First-principles data

Ca₃Pt₄Ga₄ (I4̄3m, No. 217) by r2SCAN → field gradient Vzz (Ca) -6.08 ×10²¹ V/m², field gradient's asymmetry (Ca) 0.00, quadrupole coupling size (Ca) 6.00 MHz, highest NQR line (Ca) 1.28 MHz, field gradient Vzz (Ga) -11.5 ×10²¹ V/m², field gradient's asymmetry (Ga) 0.00
Hf₆CrBi₂ (P6̄2m, No. 189) by r2SCAN → field gradient Vzz (Cr) 3.86 ×10²¹ V/m², field gradient's asymmetry (Cr) 0.00, quadrupole coupling size (Cr) 14.0 MHz, highest NQR line (Cr) 7.00 MHz, field gradient Vzz (Bi) -0.82 ×10²¹ V/m², field gradient's asymmetry (Bi) 0.00
CsSrNbSe₄ (P2₁/m, No. 11) by r²SCAN+rVV10 → field gradient Vzz (Cs) 3.64 ×10²¹ V/m², field gradient's asymmetry (Cs) 0.52, quadrupole coupling size (Cs) 0.302 MHz, highest NQR line (Cs) 0.063 MHz, field gradient Vzz (Sr) 3.81 ×10²¹ V/m², field gradient's asymmetry (Sr) 0.51
RbPa(BO₃)₂ (C2/c, No. 15) by r2SCAN → field gradient Vzz (Rb) 4.54 ×10²¹ V/m², field gradient's asymmetry (Rb) 0.07, quadrupole coupling size (Rb) 14.7 MHz, highest NQR line (Rb) 7.34 MHz, field gradient Vzz (Pa) 10.4 ×10²¹ V/m², field gradient's asymmetry (Pa) 0.21
Mo2Fe21B6 (Fm-3m) by r2SCAN → field gradient Vzz (Mo) 0.00 ×10²¹ V/m², field gradient Vzz (B) 0.35 ×10²¹ V/m², field gradient's asymmetry (B) 0.00, quadrupole coupling size (B) 0.348 MHz, highest NQR line (B) 0.174 MHz
RbBaCrCl6 (P-31c) by r²SCAN+U+rVV10 → field gradient Vzz (Cl) 11.3 ×10²¹ V/m², field gradient's asymmetry (Cl) 0.26, quadrupole coupling size (Cl) 22.4 MHz, highest NQR line (Cl) 11.3 MHz
Mg₇Zr (P6̄m2, No. 187) by r2SCAN → field gradient Vzz (Zr) 5.70 ×10²¹ V/m², field gradient's asymmetry (Zr) 0.00, quadrupole coupling size (Zr) 24.3 MHz, highest NQR line (Zr) 7.28 MHz
MoNi₃ (Pmmn, No. 59) by r2SCAN → field gradient Vzz (Mo) -2.08 ×10²¹ V/m², field gradient's asymmetry (Mo) 0.58, quadrupole coupling size (Mo) 1.11 MHz, highest NQR line (Mo) 0.314 MHz
LaYSb2 (R-3m) by r²SCAN+rVV10 → field gradient Vzz (Sb) 0.05 ×10²¹ V/m², field gradient's asymmetry (Sb) 0.00, quadrupole coupling size (Sb) 0.666 MHz, highest NQR line (Sb) 0.200 MHz
SrPO₃F (P2₁/c, No. 14) by r2SCAN → field gradient Vzz (F) 16.4 ×10²¹ V/m², field gradient's asymmetry (F) 0.10
Bi(HSeO₃)(SeO₃) (Cmc2₁, No. 36) by r²SCAN+rVV10 → field gradient Vzz (Bi) -40.9 ×10²¹ V/m², field gradient's asymmetry (Bi) 0.13, quadrupole coupling size (Bi) 417 MHz, highest NQR line (Bi) 69.4 MHz, field gradient Vzz (H) 4.10 ×10²¹ V/m², field gradient's asymmetry (H) 0.11
ordered Ta₀.₅Nb₀.₅Ga (Pmc2₁, No. 26) by r2SCAN → field gradient Vzz (Ta) -6.53 ×10²¹ V/m², field gradient's asymmetry (Ta) 0.94, quadrupole coupling size (Ta) 500 MHz, highest NQR line (Ta) 97.1 MHz, field gradient Vzz (Nb) -2.83 ×10²¹ V/m², field gradient's asymmetry (Nb) 0.80
Ca₂Ni₄Ga₃Si (P4̄m2, No. 115) by r2SCAN → field gradient Vzz (Ca) 0.65 ×10²¹ V/m², field gradient's asymmetry (Ca) 0.27, quadrupole coupling size (Ca) 0.642 MHz, highest NQR line (Ca) 0.137 MHz, field gradient Vzz (Si) -2.24 ×10²¹ V/m², field gradient's asymmetry (Si) 0.00
MgCoZn2 (I4/mmm) by r2SCAN → field gradient Vzz (Mg) 1.46 ×10²¹ V/m², field gradient's asymmetry (Mg) 0.00, quadrupole coupling size (Mg) 7.02 MHz, highest NQR line (Mg) 2.10 MHz, field gradient Vzz (Co) -4.58 ×10²¹ V/m², field gradient's asymmetry (Co) 0.01
Fe₅Ni₄ (I4/mmm, No. 139) by r2SCAN → field gradient Vzz (Ni) -1.33 ×10²¹ V/m², field gradient's asymmetry (Ni) 0.47, quadrupole coupling size (Ni) 5.22 MHz, highest NQR line (Ni) 2.70 MHz
Tl₂PaI₄Br₂ (C2/m, No. 12) by r²SCAN+rVV10 → field gradient Vzz (Tl) -4.02 ×10²¹ V/m², field gradient's asymmetry (Tl) 0.14, field gradient Vzz (I) -7.53 ×10²¹ V/m², field gradient's asymmetry (I) 0.23, quadrupole coupling size (I) 125 MHz, highest NQR line (I) 37.2 MHz
Cu₅Sn (Cmmm, No. 65) by r2SCAN → field gradient Vzz (Sn) 2.21 ×10²¹ V/m², field gradient's asymmetry (Sn) 0.65
La₁₂Pd₅In (Immm, No. 71) by r2SCAN → field gradient Vzz (In) 2.92 ×10²¹ V/m², field gradient's asymmetry (In) 0.52, quadrupole coupling size (In) 54.5 MHz, highest NQR line (In) 8.88 MHz
Cs₂KAuO₂ (P4₂/mnm, No. 136) by r²SCAN+rVV10 → field gradient Vzz (Cs) -5.05 ×10²¹ V/m², field gradient's asymmetry (Cs) 0.00, quadrupole coupling size (Cs) 0.419 MHz, highest NQR line (Cs) 0.090 MHz, field gradient Vzz (K) -8.58 ×10²¹ V/m², field gradient's asymmetry (K) 0.22
RaAl2O(BO3)2 (R32) by r2SCAN → field gradient Vzz (B) 2.70 ×10²¹ V/m², field gradient's asymmetry (B) 0.00, quadrupole coupling size (B) 2.65 MHz, highest NQR line (B) 1.33 MHz
Pd₄InSb₁₂ (Im3̄, No. 204) by r²SCAN+rVV10 → field gradient Vzz (Pd) -0.70 ×10²¹ V/m², field gradient's asymmetry (Pd) 0.00, quadrupole coupling size (Pd) 11.1 MHz, highest NQR line (Pd) 3.33 MHz, field gradient Vzz (In) 0.00 ×10²¹ V/m², field gradient Vzz (Sb) -7.63 ×10²¹ V/m²
ordered ScTe₀.₅Se₀.₅ (P6̄m2, No. 187) by r2SCAN → field gradient Vzz (Se) 1.14 ×10²¹ V/m², field gradient's asymmetry (Se) 0.00
NaSrBiBr6 (P-31c) by r²SCAN+rVV10 → field gradient Vzz (Br) 21.2 ×10²¹ V/m², field gradient's asymmetry (Br) 0.58, quadrupole coupling size (Br) 158 MHz, highest NQR line (Br) 83.4 MHz
Mn₂TaSe₆ (C2/m, No. 12) by r²SCAN+rVV10 → field gradient Vzz (Mn) 1.52 ×10²¹ V/m², field gradient's asymmetry (Mn) 0.02, quadrupole coupling size (Mn) 12.1 MHz, highest NQR line (Mn) 3.64 MHz, field gradient Vzz (Ta) 14.1 ×10²¹ V/m², field gradient's asymmetry (Ta) 0.47
NiZrTeO₆ (P3̄1c, No. 163) by r²SCAN+U → field gradient Vzz (Ni) -0.30 ×10²¹ V/m², field gradient's asymmetry (Ni) 0.00, quadrupole coupling size (Ni) 1.19 MHz, highest NQR line (Ni) 0.595 MHz, field gradient Vzz (Zr) 10.9 ×10²¹ V/m², field gradient's asymmetry (Zr) 0.00
Ba₃V₂O₃S₄ (P6₃, No. 173) by r2SCAN → field gradient Vzz (Ba) 11.1 ×10²¹ V/m², field gradient's asymmetry (Ba) 0.63, quadrupole coupling size (Ba) 63.2 MHz, highest NQR line (Ba) 33.6 MHz, field gradient Vzz (O) -1.51 ×10²¹ V/m², field gradient's asymmetry (O) 0.64
YPtGa₆ (P4/mmm, No. 123) by r2SCAN → field gradient Vzz (Y) 4.08 ×10²¹ V/m², field gradient's asymmetry (Y) 0.00
La₂RuRh₃Si₄ (P4̄m2, No. 115) by r2SCAN → field gradient Vzz (La) -8.92 ×10²¹ V/m², field gradient's asymmetry (La) 0.05, quadrupole coupling size (La) 44.5 MHz, highest NQR line (La) 9.52 MHz, field gradient Vzz (Ru) 0.92 ×10²¹ V/m², field gradient's asymmetry (Ru) 0.00
ScHfZrAl (Pmmm, No. 47) by r2SCAN → field gradient Vzz (Sc) 0.26 ×10²¹ V/m², field gradient's asymmetry (Sc) 0.47, quadrupole coupling size (Sc) 1.38 MHz, highest NQR line (Sc) 0.288 MHz, field gradient Vzz (Hf) -5.82 ×10²¹ V/m², field gradient's asymmetry (Hf) 0.23
Sr₂Ni₂In₃ (C2/m, No. 12) by r2SCAN → field gradient Vzz (Sr) -6.92 ×10²¹ V/m², field gradient's asymmetry (Sr) 0.52, quadrupole coupling size (Sr) 51.0 MHz, highest NQR line (Sr) 8.31 MHz, field gradient Vzz (Ni) 2.02 ×10²¹ V/m², field gradient's asymmetry (Ni) 0.60
Na₃Sn₄Cl₁₂ (Im3̄, No. 204) by r²SCAN+rVV10 → field gradient Vzz (Na) 1.57 ×10²¹ V/m², field gradient's asymmetry (Na) 0.01, quadrupole coupling size (Na) 3.95 MHz, highest NQR line (Na) 1.97 MHz, field gradient Vzz (Sn) 1.79 ×10²¹ V/m², field gradient's asymmetry (Sn) 0.00
MgAg6Zn12 (R-3m) by r2SCAN → field gradient Vzz (Mg) -0.85 ×10²¹ V/m², field gradient's asymmetry (Mg) 0.00, quadrupole coupling size (Mg) 4.09 MHz, highest NQR line (Mg) 1.23 MHz, field gradient Vzz (Ag) -2.99 ×10²¹ V/m², field gradient's asymmetry (Ag) 0.47